Ni12AlB5 (Immm) | r2SCAN | formation energy relative to the convex hull: 52 meV atom⁻¹ | cohesive energy: 5.31 eV/atom | N(EF): 0.42 per eV per atom | Sommerfeld parameter γ from the bare DOS at EF: 17.8 mJ/(mol K²) | density ρ: 7.92 g cm⁻³
CuNi2Mn3(PO4)6 (P1) | r²SCAN+U | formation energy relative to the convex hull: 54 meV atom⁻¹ | N(EF): 0.13 per eV per atom | Sommerfeld parameter γ from the bare DOS at EF: 10.8 mJ/(mol K²) | density ρ: 3.68 g cm⁻³
Sn3Sr7O2 (Cmmm) | r2SCAN | formation energy relative to the convex hull: 99 meV atom⁻¹ | cohesive energy: 3.78 eV/atom | N(EF): 0.35 per eV per atom | Sommerfeld parameter γ from the bare DOS at EF: 10.0 mJ/(mol K²) | density ρ: 4.88 g cm⁻³ | formation energy with SOC: -1.450 eV/atom
Ba2Pd6GaGe (C2/m) | r2SCAN | formation energy relative to the convex hull: 33 meV atom⁻¹ | cohesive energy: 4.20 eV/atom | N(EF): 0.36 per eV per atom | Sommerfeld parameter γ from the bare DOS at EF: 8.6 mJ/(mol K²) | density ρ: 8.03 g cm⁻³
MoCoP2 (Pnma) | r2SCAN | formation energy relative to the convex hull: 32 meV atom⁻¹ | cohesive energy: 4.87 eV/atom | N(EF): 0.24 per eV per atom | Sommerfeld parameter γ from the bare DOS at EF: 2.28 mJ/(mol K²) | density ρ: 7.08 g cm⁻³
Pd3NiAs2 (Ibam) | r2SCAN | formation energy relative to the convex hull: 61 meV atom⁻¹ | cohesive energy: 4.09 eV/atom | N(EF): 0.65 per eV per atom | Sommerfeld parameter γ from the bare DOS at EF: 9.18 mJ/(mol K²) | density ρ: 9.54 g cm⁻³
AgEuCeSi3 (Fmmm) | r2SCAN | formation energy relative to the convex hull: 0.0 meV atom⁻¹ | cohesive energy: 4.48 eV/atom | N(EF): 0.60 per eV per atom | Sommerfeld parameter γ from the bare DOS at EF: 8.58 mJ/(mol K²) | density ρ: 6.11 g cm⁻³
Ir3V (P6_3/mmc) | r2SCAN | formation energy relative to the convex hull: 0.0 meV atom⁻¹ | cohesive energy: 7.07 eV/atom | N(EF): 0.35 per eV per atom | Sommerfeld parameter γ from the bare DOS at EF: 3.32 mJ/(mol K²) | density ρ: 18.91 g cm⁻³ | formation energy with SOC: -0.551 eV/atom